Task: estimate the Boltzmann equation in PET-OMat, on a structure that the potential relaxed and DFT didn't result for Ni₃NaO₆ [C2/m, #12] (temperature: 300).
Answer: mean width of the phonons, as a share of their frequency, at 300 K by the Boltzmann equation in a learned potential 1.84 %, share of the lattice thermal conductivity that is tunnelling between modes at 300 K by the Boltzmann equation in a learned potential 3.58 %, share of the heat-carrying phonons' scattering that is by four-phonon collisions at 300 K by the Boltzmann equation in a learned potential 7.5 % and free path beyond which half of the heat is carried at 300 K by the Boltzmann equation in a learned potential 12.8 nm

Task: estimate the Boltzmann equation in PET-OMat, on a structure that the potential relaxed and DFT didn't result for Ni₁₀Ge₃O₁₆ [R3̄m, #166] (temperature: 300).
Answer: mean width of the phonons, as a share of their frequency, at 300 K by the Boltzmann equation in a learned potential 1.70 %, share of the lattice thermal conductivity that is tunnelling between modes at 300 K by the Boltzmann equation in a learned potential 5.00 %, share of the heat-carrying phonons' scattering that is by four-phonon collisions at 300 K by the Boltzmann equation in a learned potential 4.0 % and free path beyond which half of the heat is carried at 300 K by the Boltzmann equation in a learned potential 84.3 nm